- corundum (alumina), Zr_Al–Cl_O center: DFT-HSE06 (remark: Cl_O–Zr_Al(-1) has rearranged away from the named sites; the host may rearrange around Cl_O–Zr_Al(-1)) E_bind (Cl_O^{•} + Zr_Al′ + e⁻ -> (Cl_O-Zr_Al)′, > 0 is attractive) 1.82 eV
- anatase (titanium dioxide), N_O–N_O center: DFT-r2SCAN (remark: N_O–N_O(+6) may not be converged; a level of N_O–N_O may be missing) E_bind (N_O^{••} + N_O^{••••} -> (N_O-N_O)^{••••••}, > 0 is attractive) 2.71 eV